Calculated properties

DFT-r2SCAN predicts that LaNd3Ga4O12 in Pm, No. 6 has a cell volume V of 232.8 Å³ and a number of formula units Z of 1.

DFT-HSE06 predicts that Pb2AlTaO6 in Fm-3m has a cell volume V of 481.5 Å³, a number of formula units Z of 4 and a volume per atom of 12.04 Å³.

SevenNet-0 (machine-learned potential) predicts that Ti2NbGe2 in P4/mbm, No. 127 has a cell volume V (Z = 2) of 164.9 Å³ and a volume per atom of 16.49 Å³.

WC predicts that Ga6As5Sb in Cm has a cell volume V of 577.0 Å³ and a number of formula units Z of 2.

DFT-HSE06 predicts that Fe2InB2 in Cmmm, No. 65 has a cell volume V of 107.0 Å³ and a number of atoms in the cell of 10.

r²SCAN+rVV10 predicts that TlNbH2Cl8 in P-1, No. 2 has a cell volume V of 285.8 Å³, a number of atoms in the cell of 12 and a volume per atom of 23.82 Å³.

DFT-r2SCAN predicts that Y2TeS2 in Immm, No. 71 has a cell volume V of 302.8 Å³ and a number of formula units Z of 2.

r²SCAN+D3(BJ) gives BSeCl in Amm2, No. 38 a cell volume V (6 atoms) of 146.4 Å³.

DFT-r2SCAN predicts that Hf4NiSi in P4/mcc, No. 124 has a cell volume V of 218.6 Å³ and a number of atoms in the cell of 12.

PET-OMat-S (machine-learned potential) predicts that LiInCo4Se8 in F-43m, No. 216 has a cell volume V (Z = 4) of 1118 Å³ and a volume per atom of 19.97 Å³.

rev-vdW-DF2 gives IF3 in Cmc21, No. 36 (remark: doubtful) a cell volume V (Z = 4) of 285.1 Å³.

DFT-r2SCAN gives Ru3ZnAl4 in Pmmm a cell volume V of 107.7 Å³ and a number of formula units Z of 1.

rev-vdW-DF2 gives Ga2S2Se in C2/m, No. 12 a cell volume V of 198.6 Å³ and a number of atoms in the cell of 10.

PBE+D3(BJ) gives 4Ha-NbSe2 a cell volume V (Z = 4) of 247.6 Å³.

DFT-HSE06 predicts that TaPd2P2 in P-3m1, No. 164 has a cell volume V (Z = 1) of 77.95 Å³.

DFT-r2SCAN predicts that Hg2SeTe in R3m has a cell volume V (hexagonal axes) of 779.3 Å³ and a number of formula units Z of 6.

PW91 gives NaCl-type CaSe a cell volume V (8 atoms) of 211.4 Å³ and a volume per atom of 26.43 Å³.

vdW-DF3-opt1 predicts that ScRh4Ga3 in R-3m, No. 166 has a cell volume V (hexagonal axes) of 338.0 Å³ and a number of formula units Z of 3.

PET-MAD-S 1.6 (machine-learned potential) predicts that CaInGaTe2S2 in P1, No. 1 has a cell volume V of 208.3 Å³ and a number of atoms in the cell of 7.

DFT-PBEsol predicts that Cu3Cd3P4 in P-43m, No. 215 has a cell volume V of 182.6 Å³ and a number of formula units Z of 1.

r²SCAN+SOC predicts that Cs4Br3I in Cmmm has a cell volume V of 822.9 Å³ and a number of formula units Z of 2.

OFR2 gives Sc2HfAg in P4/mmm, No. 123 a cell volume V of 84.03 Å³, a number of formula units Z of 1 and a volume per atom of 21.01 Å³.

DFT-r2SCAN gives Li3Fe5O8 in P1 a cell volume V of 175.8 Å³ and a number of atoms in the cell of 16.

SevenNet-l3i5 (machine-learned potential) predicts that KZn13 in Fm-3c, No. 226 has a cell volume V of 1906 Å³, a number of atoms in the cell of 112 and a volume per atom of 17.01 Å³.